- intermetallic MnOs3Al2 (space group Cmmm), at 8 GPa: PBEsol+DMFT maximum dynamically screened moment of a d shell in the paramagnetic state 2.459 μ_B, instantaneous d-shell moment (maximum over sites) 2.851 μ_B
- Sn2TeSe6 (space group C2/m): r2SCAN + spin-orbit coupling (remark: The undoped crystal's own electrons and holes change the coefficient by 10 μV/K or more up to 10¹⁹ per cm³ at 600 K and up to 10²⁰ at 900 K, and the second set's often at heavier doping and lower temperature too. Those values, of which some even have their sign reversed, hang on the gap, and on giving electrons and holes the same relaxation time. r2SCAN usually makes a gap too narrow. HSE06 gives these bands a gap of 0.58 eV) undoped electrical conductivity over relaxation time along the third principal axis at 300 K 0.0033 ×10¹⁸ per Ω m s, undoped electrical conductivity over relaxation time along the third principal axis at 600 K 0.22 ×10¹⁸ per Ω m s, undoped electrical conductivity over relaxation time along the third principal axis at 900 K 1.1 ×10¹⁸ per Ω m s
- lanthanum iridium fluoride (LaIrF6) (space group P-31c): DFT-r2SCAN NN Ir–F separation 2.01 Å, NN La–F separation 2.35 Å
- CaPb3Ge2O8 (space group C2): r2SCAN+SOC computed lowest direct band-gap energy E_dir 3.173 eV